Simulation summary

Task: estimate the r2SCAN meta-GGA result for Rh2ZnIn5 in P42/m.
Answer: volume of the conventional unit cell (Z = 2) 343.2 Å³

Q: What does r2SCAN meta-GGA give for cubic CdS in F-43m?
A: The unit cell volume is 202.4 Å³ and the number of formula units Z is 4.

Q: What does PBE+D3(BJ) give for InS in R3m?
A: The unit cell volume (hexagonal axes, 12 atoms) is 314.1 Å³.

Q: What does DFT (PBEsol) give for CsRbLi2Mo2O8 in P3?
A: The unit-cell volume is 259.3 Å³ and the number of atoms in the cell is 14.